{"formula": "orthorhombic In8SiO14", "sg": "Pmc21", "xc": "r2SCAN", "calculated density [g/cm³]": 5.61, "energy above the convex hull of competing phases [meV per atom]": 230, "E_coh per atom [eV per atom]": 4.55}
{"formula": "monoclinic Ba3Hf3AsP5", "sg": "Cm", "xc": "r2SCAN", "calculated density [g/cm³]": 6.541, "average distance from each atom to its closest neighbor [Å]": 2.799, "cell length a [Å]": 6.900, "b [Å]": 11.95, "lattice constant c [Å]": 7.604, "lattice angle β of the conventional cell [deg]": 107.6}
{"formula": "rhombohedral La7YGa8O24", "sg": "R32", "xc": "HSE06", "calculated density [g/cm³]": 7.14, "energy above the convex hull of competing phases [meV per atom]": 37}
{"formula": "orthorhombic CaMgGe2", "sg": "Pnma", "xc": "r2SCAN", "calculated density [g/cm³]": 3.75, "energy above the convex hull of competing phases [meV per atom]": 156, "E_coh per atom [eV per atom]": 3.27, "DOS at E_F [per eV per atom]": 0.08}
{"formula": "glassy SiAlZrOxNy (Si:Al:Zr = 56:35:9, O:N = 66:34)", "xc": "r²SCAN+rVV10", "remark": "a learned potential made the glass", "mass density (ρ) [g/cm³]": 3.117, "elastic modulus [GPa]": 148.124, "average cation coordination": 4.272, "bond length (mean) [Å]": 1.787, "ΔE_f [eV per atom]": -2.394}
{"formula": "cubic AgBC4N4", "sg": "P-43m", "case": "ε_biax = +1.6% in the (001) plane", "xc": "HSE06", "calculated density [g/cm³]": 1.907, "average distance from each atom to its closest neighbor [Å]": 1.307, "shortest N nearest-neighbour distance [Å]": 1.151, "longest N bond length in the first coordination shell [Å]": 1.151, "out-of-plane strain normal to (001) [%]": -2.849, "expt.": "unstrained AgBC4N4 (cubic, P-43m): density = 1.964 g/cm³ (X-ray density)"}
{"formula": "monoclinic Mg3HgS2SeTe", "sg": "Cm", "xc": "r2SCAN", "calculated density [g/cm³]": 4.200, "average distance from each atom to its closest neighbor [Å]": 2.531, "cell length a [Å]": 15.55, "b [Å]": 4.272, "lattice constant c [Å]": 7.302, "lattice angle β of the conventional cell [deg]": 117.5}
{"formula": "orthorhombic Sc5Si6", "sg": "Cmmm", "xc": "r2SCAN", "calculated density [g/cm³]": 3.34, "energy above the convex hull of competing phases [meV per atom]": 29, "E_coh per atom [eV per atom]": 5.13, "DOS at E_F [per eV per atom]": 0.37}